Calculated properties

| crystal | symmetry | functional | visible light transmittance of a 10 nm film [%] | hyperbolic spectral bandwidth Δ(ħω) [eV] | average interband ε₂ between 800 and 2500 nm |
|---|---|---|---|---|---|
| Sr2Ag17 | #166 | r²SCAN | 50 | 0.00 | 39 |
| Sr (strontium) | #194 | r²SCAN | 55 | 0.00 | 27 |
| Sr3Ag2 | #127 | r²SCAN | 46 | 0.00 | 38 |
| Ca2Zn3 | Immm | r²SCAN | 36 | 0.00 | 33 |
| CoP2 | Pnnm | r²SCAN | 30 | 0.38 | 1.4 |
| Ba5P5I3 | #12 | r2SCAN+rVV10 | 76 | 0.52 | 0.71 |
| SrMgAu | #189 | r²SCAN | 38 | 0.00 | 34 |
| Ca2Ga | P-62m | r²SCAN | 45 | 0.22 | 29 |
| CaAuSi | #194 | r²SCAN | 40 | 0.09 | 16 |
| Mg2AgGa2 | #127 | r²SCAN | 15 | 0.00 | 27 |
| Ag2F5 | #15 | r²SCAN | 68 | 0.00 | 12 |
| Sc2Zr3NbN6 | #12 | r²SCAN | 63 | 0.25 | 43 |